DFT results

Formula & Space group & Theory & Resistivity times mean free path along worst axis [×10⁻¹⁶ Ω m²] \\
\hline
SrIr6Ge3Si & P-6m2 & DFT-r2SCAN & 22.2 \\
AgGe13Si17P & Pm & DFT-r2SCAN & 400 \\
Zr4GaAsN2 & P-6m2 & DFT-r2SCAN & 37.1 \\
Ni$_{2}$Ti$_{3}$W & No. 123 & DFT-r2SCAN & 15.1 \\
Au$_{2}$Ca$_{5}$Pd$_{2}$ & No. 64 & DFT-r2SCAN & 27.4 \\
Ca$_{4}$Ge$_{3}$In & No. 25 & DFT-r2SCAN & 412 \\
LaNiPRhSb & No. 129 & DFT-r2SCAN & 58.2 \\
Ta$_{4}$SnGeC$_{2}$ & P$\bar{6}$m2 & DFT-r2SCAN & 24.5 \\